| crystal | symmetry | case | functional | remark | result |
|---|---|---|---|---|---|
| Ba2BiInS5 | #36 | - | r2SCAN+rVV10 | - | field gradient Vzz (Bi) -22.9 ×10²¹ V/m²; field gradient's asymmetry (Bi) 0.09; quadrupole coupling size (Bi) 234 MHz; highest NQR line (Bi) 38.9 MHz; field gradient Vzz (In) 8.28 ×10²¹ V/m²; field gradient's asymmetry (In) 0.76 |
| BaSrZnGe | #216 | - | DFT (r2SCAN) | metallic, and in good metals electrons carry most of the heat | bulk over shear modulus 1.37; longitudinal sound speed 3.61 km/s; transverse sound speed 2.19 km/s; mean sound speed 2.42 km/s; Debye temperature 230 K; minimum lattice thermal conductivity 0.45 W/(m K) |
| Ba2MgBi2 | #72 | conduction-band electrons | HSE06 with spin–orbit coupling | - | highest power factor over relaxation time (300 K) 7.4 ×10¹⁰ W/(m K² s); highest power factor over relaxation time (600 K) 24 ×10¹⁰ W/(m K² s); highest power factor over relaxation time (900 K) 44 ×10¹⁰ W/(m K² s) |
| AgSi2BO6 | #15 | - | DFT (r2SCAN) | - | volume 12 Å³/atom |
| TiTaNi | Fmmm | - | DFT (r2SCAN) | - | volume 15 Å³/atom |
| YScPt2Ga2 | #164 | - | PBEsol with spin–orbit coupling | - | phonon energy below which half of the resistivity at 77 K lies 5.4 meV |
| Bi2NiGaO6 | #146 | - | r2SCAN+U | - | distance to the next valence band of its spin 0.01 eV |
| TaCoGa5 | #123 | - | DFT (r2SCAN) | - | field gradient Vzz (Ta) -12.0 ×10²¹ V/m²; field gradient's asymmetry (Ta) 0.00; quadrupole coupling size (Ta) 918 MHz; highest NQR line (Ta) 197 MHz; field gradient Vzz (Co) 1.15 ×10²¹ V/m²; field gradient's asymmetry (Co) 0.00 |
| AgMgNiF6 | #15 | - | r2SCAN+U | - | highest phonon frequency 549 cm-1; highest longitudinal phonon frequency at gamma 549 cm-1; mean phonon frequency 276 cm-1; Debye temperature of the mean phonon frequency 529 K; widest phonon gap 0 cm-1; zero point energy 51.2 meV/atom |
| Ta2VW3 | #123 | (110) slab, 4.5 Å thick film | PET-OMat-S (machine-learned potential) | - | surface energy 2.7 J/m2 |
| ordered Mg0.4Zn0.6Se0.2S0.8 | #119 | - | DFT (r2SCAN) | - | vibrational free energy (50 K) 39 meV/atom; vibrational free energy (100 K) 36 meV/atom; vibrational free energy (200 K) 20 meV/atom; vibrational free energy (600 K) -126 meV/atom; vibrational free energy (1000 K) -344 meV/atom |
| TiV6Al2 | #12 | - | DFT (r2SCAN) | - | net moment 0.0 μB/atom |
| P-3m1 Sb2Te (0001)/Pm-3m HfRu (110) interface | - | - | r2SCAN+rVV10 | - | work of separation 2.01 J/m²; shortest distance across 2.56 Å; contact potential 0.01 eV |
| Y2NiPdO6 | P21/c | - | r2SCAN+U | - | largest spin moment within a sphere 1.63 μB; best other order less best altermagnet -6.2 meV per magnetic atom |
| HfGa2 | #65 | - | DFT (r2SCAN) | - | nearest neighbours (Ga–Ga) 2.69 Å; nearest neighbours (Hf–Ga) 2.75 Å |
| Fm-3m Al (100)/P4/nmm CaHI (001) interface | - | - | r2SCAN+rVV10 | this method failed a lab check: work of separation | work of separation 0.233 J/m² |